First-principles data

r2SCAN with HSE06 band edges run on Na3OCl in Pm-3m, Se on Cl's site (remark: further charges may be stable) finished: number of unpaired electrons (q = 0) = 1, number of unpaired electrons (q = -1) = 0.00
r2SCAN meta-GGA run on BaNiAuGa2 in P4/nmm finished: Im ε_inter at ħω = 3 eV = 7.9, Im ε_inter at ħω = 5 eV = 5.6
anisotropic Eliashberg theory in r2SCAN run on Mg2ZrIn3 in Cmmm, no. 65 finished: anisotropic Migdal–Eliashberg critical temperature T_c (r²SCAN, SOC-corrected where applicable) = 0.0 K
r2SCAN meta-GGA run on Fe3AuAl4 in P4/mmm, no. 123 finished: Im ε_inter at ħω = 3 eV = 11, Im ε_inter at ħω = 5 eV = 10
r2SCAN+rVV10 run on PbICl in Pnma finished: m*_h,∥c = 1.4 m0, b-axis hole effective mass = 1.4 m0, hole mass along the a-axis = 3.3 m0
r2SCAN meta-GGA run on Ca3Zn2Al9 in Immm, no. 71 finished: E_f = -0.24 eV/atom
HSE06 hybrid DFT run on HgNb2Te4 in P3m1, no. 156 finished: calculated band gap = 0.00 eV
r2SCAN+D3(BJ)+SOC run on TaMo7 in P4/mmm, no. 123 (remark: doubtful) finished: density of electronic states g(E) within roughly 0.2 eV on either side of the Fermi level = 0.464 states/eV per atom
r2SCAN meta-GGA run on Y4PdGe8 in Pmm2, no. 25 finished: Y-4d N(E_F) per eV per Y atom = 0.40, Pd-4d N(E_F) per eV per Pd atom = 0.19, Ge-4s N(E_F) per eV per Ge atom = 0.022, Ge-4p N(E_F) per eV per Ge atom = 0.27
r2SCAN meta-GGA run on Ti2Nb3Mo4 in P-3m1 finished: nearest-neighbour bond length d(Nb–Mo) = 2.64 angstrom, nearest-neighbour bond length d(Ti–Mo) = 2.68 angstrom, closest Mo–Mo contact distance = 2.69 angstrom
r2SCAN+rVV10 run on In (101)/corundum-type Al2O3 (01−12) interface (remark: this method failed a lab check: a work of adhesion's change between two substrates) finished: W_sep = 0.570 J/m^2, work of adhesion (lesser of the work of separation and twice the metal surface energy) = 0.574 J/m^2, Young–Dupré contact angle = 83.6 deg [lab value: In on Al2O3: work of adhesion 0.245 J/m² (liquid metal, sessile drop)]
HSE06 + spin-orbit coupling run on stannite-type Cu2CdSiTe4, p-type carriers finished: maximum PF/τ at 600 K with a Seebeck coefficient of at least 100 μV/K in magnitude = 17 ×10¹⁰ W/(m K² s), maximum PF/τ at 900 K with a Seebeck coefficient of at least 100 μV/K in magnitude = 36 ×10¹⁰ W/(m K² s)